DFT results

monoclinic KSbS₂ [C2/c, no. 15]
functional: r²SCAN+rVV10
unit cell volume: 458.2 Å³
number of atoms in the cell: 16

orthorhombic K₂CuFe₂S₄H [Aem2, no. 39]
functional: r2SCAN
unit cell volume (Z = 4): 788.0 Å³

Re23OsAl24Si24 [Amm2]
functional: r2SCAN
unit cell volume: 1935 Å³
number of formula units Z: 2

tetragonal GaZnAgTi [P4mm, no. 99]
functional: HISS
unit cell volume: 62.97 Å³
number of atoms in the cell: 4

tetragonal terbium oxytelluride [I4/mmm, no. 139]
functional: r²SCAN+rVV10
unit cell volume (Z = 2): 191.3 Å³

MnO(OH) [Cm]
functional: r2SCAN
unit cell volume (8 atoms): 74.00 Å³

cubic neodymium hexaboride [Pm3̄m, no. 221]
functional: PBE
unit cell volume (7 atoms): 70.56 Å³
volume per atom: 10.08 Å³

orthorhombic CoCuBaAs₂ [F222, no. 22]
functional: SevenNet-l3i5 (machine-learned potential)
unit cell volume (20 atoms): 412.3 Å³
volume per atom: 20.61 Å³